Q: What does r²SCAN+rVV10 give for BiSnLa2 (Cmcm)?
A: The elastic constant (C11) is 94.1 GPa, the elastic constant (C12) is 25.1 GPa, the elastic constant (C13) is 61.8 GPa, the elastic constant (C22) is 113 GPa, the elastic constant (C23) is 15.9 GPa and the elastic constant (C33) is 89.0 GPa.

Q: What does GGA-PBEsol give for AlB2P2As (I-4m2) (+3% biaxial strain in the (100) plane)?
A: The energy relative to the unstrained cell is 24.20 meV/atom and the mean in-plane stress, positive in tension is 8.287 GPa.

Task: estimate the r²SCAN result for Mo2TiB2 (P4/mbm).
Answer: plasma frequency 2.98 eV, rms Fermi velocity 4.26 ×10⁵ m/s, resistivity times mean free path 24.6 ×10⁻¹⁶ Ω m², lowest plasma frequency 2.84 eV, highest plasma frequency 3.25 eV and resistivity times mean free path along best axis 22.1 ×10⁻¹⁶ Ω m²

Q: What does TPSS give for Ir4P3N5 (P1) (remark: doubtful: it includes the strain energy of another functional's geometry)?
A: The formation energy is 0.11 eV per atom.

Q: What does r²SCAN give for Al2PdSr2 (C2/c)?
A: The net magnetic moment is 0.00 μB per atom.

Q: What does r²SCAN+rVV10 give for In2ZnSe4 (P-42m)?
A: The highest phonon frequency is 244 cm-1, the highest longitudinal phonon frequency at gamma is 241 cm-1, the mean phonon frequency is 141 cm-1, the Debye temperature of the mean phonon frequency is 270 K, the widest phonon gap is 7 cm-1 and the zero point energy is 26.2 meV/atom.

Q: What does r²SCAN+rVV10 with HSE06 band edges give for a Bi-on-S antisite (BiS) in emplectite CuBiS2 (4c site (0.14, 0.25, 0.4), most favorable growth conditions for this defect) (remark: further charges may be stable)?
A: The formation energy with Fermi level at valence band top (charge -1) is 2.24 eV.

Q: What does PET-MAD-S 1.6 (machine-learned potential) give for CdSe (P3121)?
A: The lowest optical phonon at the zone centre (negative if imaginary) is 21.46 cm⁻¹.